formula; symmetry; system; theory; result
TaVMn4; F-43m; -; r2SCAN; mean atomic volume 13.5 Å³ per atom
KIn(SeO3)2; Pnma; temp. 300 K; r2SCAN; "median group velocity vg of the heat carriers in the direction of maximum thermal conductivity 2.0 km/s; median τ of heat-carrying phonons along the κ_max direction 5.5 ps"